ThP2C (R-3m) by PBEsol -> cell volume (hexagonal axes, 36 atoms) 589.2 Å³
Ba2SrSn3O9 (No. 123) by PBE -> volume of the unit cell 214.8 Å³, number of atoms in the cell 15
ScCoPtGa (No. 216) by r2SCAN -> unit cell volume 238.9 Å³, number of atoms in the cell 16
Cr3PO7 (No. 160) by PBE+U -> cell volume (hexagonal axes, 33 atoms) 398.3 Å³
titanium beryllide (TiBe12) (No. 139) by LAK -> cell volume V 224.1 Å³, number of atoms in the cell 26
Ca2LuRuO6 (P21/c) by r2SCAN -> unit cell volume 248.6 Å³, number of atoms in the cell 20, volume per atom 12.43 Å³
Cu2InAlO4 (No. 187) by MACE-MPA-0 (machine-learned potential) -> cell volume 196.1 Å³, number of formula units Z 2
TlAgSe2 (No. 162) by AM05 -> conventional cell volume (24 atoms) 665.0 Å³
SmRh2 (Fd-3m) by PBE -> volume of the unit cell (Z = 8) 440.9 Å³
Sc3Co2Ag3 (No. 189) by HSE06 -> cell volume (8 atoms) 137.5 Å³
Gd3LuTa12O36 (No. 8) by r2SCAN -> volume of the conventional unit cell (Z = 2) 1296 Å³
orthorhombic CuGeO3 (Pmma) by rVV10 (remark: not the ground state) -> volume of the unit cell 123.4 Å³, number of atoms in the cell 10
TiNbCuAl3 (No. 160) by HISS -> unit cell volume (hexagonal axes, Z = 3) 268.7 Å³
SnGe15 (P3m1) by PET-OMat-S (machine-learned potential) -> cell volume V 395.9 Å³, number of atoms in the cell 16
Heusler TiPd2Al by EAM (force field) -> volume of the conventional unit cell 265.5 Å³, number of formula units Z 4
alpha-germanium monotelluride (No. 160) by PBE -> volume of the conventional unit cell (hexagonal axes, Z = 3) 167.4 Å³, volume per atom 27.91 Å³